* trigonal CdCoS2 (space group P3m1): r2SCAN meta-GGA volume of the conventional unit cell 86.76 Å³, number of formula units Z 1, volume per atom 21.69 Å³